DFT results

When CaSc2GaC (P4/mmm) is calculated with r²SCAN, the unit cell volume (5 atoms) is 99.75 Å³.
When YAu2 (I4/mmm) is calculated with revTPSS, the unit cell volume (6 atoms) is 122.1 Å³.
We ran PBEsol on Te (P3_121) and found that its unit cell volume (3 atoms) is 96.12 Å³.
When HfZr2CN2 (I4mm) is calculated with PBE, the unit cell volume is 147.7 Å³ and the number of formula units Z is 2.
When SrCdBi2 (I4/mmm) is calculated with r²SCAN, the unit cell volume is 509.0 Å³ and the number of atoms in the cell is 16.
We ran PET-MAD-S 1.6 (machine-learned potential) on Au9Li (Pmmm) and found that its unit cell volume is 173.8 Å³, its number of formula units Z is 1 and its volume per atom is 17.38 Å³.
When Lu2OS2 (P2_1/c) is calculated with PBEsol, the unit cell volume is 353.8 Å³ and the number of atoms in the cell is 20.
When Mg2Co3Pd3C2 (P-4m2) is calculated with MACE-MPA-0 (machine-learned potential), the unit cell volume (10 atoms) is 123.1 Å³.
When V2In (I4/mmm) is calculated with PET-MAD-S 1.6 (machine-learned potential), the unit cell volume is 94.75 Å³ and the number of atoms in the cell is 6.
We ran r2SCAN+U+rVV10 on CdCl2-type CoCl2 (R-3m) and found that its unit cell volume (hexagonal axes) is 187.9 Å³ and its number of atoms in the cell is 9.
When Bi5Nb3O15 (Pnc2) is calculated with r2SCAN+rVV10, the unit cell volume is 646.8 Å³, the number of formula units Z is 2 and the volume per atom is 14.06 Å³.
When CaMnRuGe2 (I-4m2) is calculated with r²SCAN, the unit cell volume (Z = 2) is 179.1 Å³.
We ran GAM on SrZrCu2Zn2 (P-3m1) and found that its unit cell volume is 126.5 Å³, its number of formula units Z is 1 and its volume per atom is 21.09 Å³.
We ran PBE+D3(BJ) on cinnabar-type HgSe and found that its unit cell volume is 154.2 Å³, its number of formula units Z is 3 and its volume per atom is 25.70 Å³.
When Sc4Si3 (I-43m) is calculated with r²SCAN, the unit cell volume is 272.6 Å³ and the number of atoms in the cell is 14.
When ZrTiSe4 (P4/nbm) is calculated with CHGNet 0.3.0 (machine-learned potential), the unit cell volume (12 atoms) is 282.7 Å³.